DFT results

Ta (110)/AgCu₂PS₄ (110) by r2SCAN+rVV10 (remark: this method failed a lab check: work of separation) -> work of separation 3.21 J/m²
barium tetragermanate-type BaSi₄O₉ [P321, #150], Cl_O defect, at (x, y, z) = (0.11, 0.79, 0.33), Wyckoff 6g by r2SCAN with HSE06 band edges (remark: further charges may be stable) -> transition level above valence band (+1/-1) 5.26 eV, transition level below conduction band (+1/-1) 1.20 eV
Mn₃TeO₆ [R-3, #148] by r2SCANh -> energy of formation -1.77 eV/atom
AgNaKP [P2₁/m, #11] by r2SCAN+rVV10 -> energy above hull 18 meV/atom, cohesive energy 2.60 eV/atom, density 3.42 g/cm³
I-42d SiO2(100) on F-43m ScNiSb(110) by r2SCAN+rVV10 -> shortest distance across 1.94 Å
MnMgNa₂F₆ [P2₁/c, #14] by r2SCAN+U shifted to the HSE06 gap -> onset of direct absorption at 1 per μm 7.22 eV, calculated onset above band gap 1.91 eV, onset of direct absorption at 10 per μm 9.03 eV, direct absorption at 589 nm 0.00 per μm, efficiency of an ideal solar cell 0.5 μm thick by direct absorption 0.0 %
Zr₄HfS₃Se₇ [P3m1, #156] by r2SCAN+D3(BJ) -> volume 24.6 Å³/atom
InS [Immm, #71] by r2SCAN+rVV10 -> nearest neighbours (In–S) 2.52 Å
high-temperature monoclinic BiPO₄, Sn_Bi defect by r2SCAN with HSE06 band edges (remark: further charges may be stable) -> zero phonon line (electron capture at charge 0) 2.95 eV, relaxation energy (electron capture at charge 0) 1.27 eV, mean phonon energy (electron capture at charge 0) 66 meV, lower bound on the Huang Rhys factor (electron capture at charge 0) 19.1, classical barrier to nonradiative capture (electron capture at charge 0) 0.56 eV, emission peak if radiative (electron capture at charge 0) 1.68 eV
Ga₂Ni₃Y [P6/mmm, #191] by r2SCAN meta-GGA -> permittivity at 633 nm (ε1) -4.7, permittivity at 633 nm (ε2) 9.2
AgFe₄Ta [F-43m, #216] by r2SCAN meta-GGA -> mean Bader basin volume (Ta) 15.2 Å³, mean Bader basin volume (Fe) 12.2 Å³, mean Bader basin volume (Ag) 16.7 Å³
Sr₅Ge₂N₆ [C2/c, #15], holes by HSE06 + spin-orbit coupling -> highest power factor over relaxation time (300 K) 6.9 ×10¹⁰ W/(m K² s)